| crystal | space group | theory | remark | result |
|---|---|---|---|---|
| Cu₆InAl₆ | Immm | r2SCAN | - | elastic stiffness C44 25.2 GPa; elastic stiffness C55 44.3 GPa; elastic stiffness C66 35.1 GPa |
| Ba2ScInSe5 | Cmc21 | r²SCAN+rVV10 | - | elastic stiffness C44 21.2 GPa; elastic stiffness C55 33.0 GPa; elastic stiffness C66 26.3 GPa |
| TlBr₂F | C2/m | r²SCAN+rVV10 | elastically unstable | elastic stiffness C44 0.5 GPa; elastic stiffness C55 6.5 GPa; elastic stiffness C66 3.1 GPa; elastic stiffness C15 0.8 GPa; elastic stiffness C25 -1.9 GPa; elastic stiffness C35 0.2 GPa |
| Sr2CaMg2 | P4/mbm | r2SCAN | - | elastic stiffness C11 29.1 GPa; elastic stiffness C12 12.7 GPa; elastic stiffness C13 18.0 GPa; elastic stiffness C33 22.3 GPa; elastic stiffness C44 16.4 GPa; elastic stiffness C66 10.1 GPa |
| Cu₆ZnIn | Pmm2 | r2SCAN | - | elastic stiffness C11 236 GPa; elastic stiffness C12 97.3 GPa; elastic stiffness C13 85.3 GPa; elastic stiffness C22 170 GPa; elastic stiffness C23 135 GPa; elastic stiffness C33 195 GPa |
| Ca₂SnVO₆ | P2₁/c | r²SCAN+U | - | elastic stiffness C11 283 GPa; elastic stiffness C12 132 GPa; elastic stiffness C13 111 GPa; elastic stiffness C22 300 GPa; elastic stiffness C23 107 GPa; elastic stiffness C33 305 GPa |
| Ca₂CeThAs₄ | P2/m | r²SCAN+rVV10 | - | elastic stiffness C44 54.7 GPa; elastic stiffness C55 49.5 GPa; elastic stiffness C66 38.4 GPa; elastic stiffness C15 -15.7 GPa; elastic stiffness C25 13.7 GPa; elastic stiffness C35 -4.4 GPa |
| Ca2Ga3 | Fdd2 | r2SCAN | - | elastic stiffness C44 36.0 GPa; elastic stiffness C55 33.2 GPa; elastic stiffness C66 51.2 GPa |
| PtAuF₆ | P1̄ | r2SCAN | - | elastic stiffness C24 -7.1 GPa; elastic stiffness C25 -4.3 GPa; elastic stiffness C26 -11.9 GPa; elastic stiffness C34 7.5 GPa; elastic stiffness C35 -8.5 GPa; elastic stiffness C36 -5.1 GPa |
| La3ZnGa2 | P4/mmm | r2SCAN | - | elastic stiffness C11 75.7 GPa; elastic stiffness C12 37.7 GPa; elastic stiffness C13 42.2 GPa; elastic stiffness C33 78.4 GPa; elastic stiffness C44 34.6 GPa; elastic stiffness C66 37.7 GPa |
| La8InBi5 | I-4 | r²SCAN+rVV10 | - | elastic stiffness C11 96.1 GPa; elastic stiffness C12 30.6 GPa; elastic stiffness C13 28.3 GPa; elastic stiffness C33 96.5 GPa; elastic stiffness C44 21.1 GPa; elastic stiffness C66 21.7 GPa |
| Ge(SeO3)2 | P21/c | r2SCAN | - | elastic stiffness C11 159 GPa; elastic stiffness C12 32.4 GPa; elastic stiffness C13 24.3 GPa; elastic stiffness C22 40.8 GPa; elastic stiffness C23 33.6 GPa; elastic stiffness C33 64.9 GPa |
| Sr₂Cu(SeO₃)₃ | P1̄ | r2SCAN | - | elastic stiffness C44 28.3 GPa; elastic stiffness C55 33.0 GPa; elastic stiffness C66 28.2 GPa; elastic stiffness C14 -2.1 GPa; elastic stiffness C15 4.9 GPa; elastic stiffness C16 4.2 GPa |
| La₂Ni₂Ga | C2/c | r2SCAN | - | elastic stiffness C46 0.6 GPa |
| Pd₆S | P3̄1c | r2SCAN | - | elastic stiffness C11 215 GPa; elastic stiffness C12 140 GPa; elastic stiffness C13 130 GPa; elastic stiffness C33 170 GPa; elastic stiffness C44 44.1 GPa; elastic stiffness C15 -26.0 GPa |
| Ag₂CrO₅ | C2/c | r2SCAN | - | elastic stiffness C44 15.1 GPa; elastic stiffness C55 34.2 GPa; elastic stiffness C66 14.8 GPa; elastic stiffness C15 -28.9 GPa; elastic stiffness C25 -10.3 GPa; elastic stiffness C35 -7.7 GPa |
| Ba₂LaWO₆ | P2₁/c | r²SCAN+U | - | elastic stiffness C46 7.9 GPa |
| YFe₂B₂ | I4/mmm | r2SCAN | - | elastic stiffness C11 250 GPa; elastic stiffness C12 191 GPa; elastic stiffness C13 73.2 GPa; elastic stiffness C33 174 GPa; elastic stiffness C44 117 GPa; elastic stiffness C66 169 GPa |
| MgHf₂Pt₉ | P4/mmm | r2SCAN | - | elastic stiffness C11 336 GPa; elastic stiffness C12 180 GPa; elastic stiffness C13 182 GPa; elastic stiffness C33 333 GPa; elastic stiffness C44 125 GPa; elastic stiffness C66 124 GPa |
| La₄AgAl | P2₁/m | r2SCAN | - | elastic stiffness C55 7.4 GPa; elastic stiffness C66 19.0 GPa; elastic stiffness C15 9.1 GPa; elastic stiffness C35 -4.8 GPa |
| Sr2(CN2)I2 | C2/m | r²SCAN+rVV10 | - | elastic stiffness C44 9.9 GPa; elastic stiffness C55 21.0 GPa; elastic stiffness C66 6.1 GPa; elastic stiffness C15 -3.2 GPa; elastic stiffness C25 -3.0 GPa; elastic stiffness C35 -0.3 GPa |
| La₂YIn₉ | P4/mmm | r2SCAN | - | elastic stiffness C11 91.5 GPa; elastic stiffness C12 38.3 GPa; elastic stiffness C13 39.0 GPa; elastic stiffness C33 91.2 GPa; elastic stiffness C44 32.7 GPa; elastic stiffness C66 31.7 GPa |
| BaGa₄Al₃ | P4/mmm | r2SCAN | - | elastic stiffness C11 91.4 GPa; elastic stiffness C12 48.4 GPa; elastic stiffness C13 28.9 GPa; elastic stiffness C33 133 GPa; elastic stiffness C44 49.4 GPa; elastic stiffness C66 23.7 GPa |
| Ba₆Re₂ON₆ | R3̄ | r2SCAN | - | elastic stiffness C15 0.1 GPa |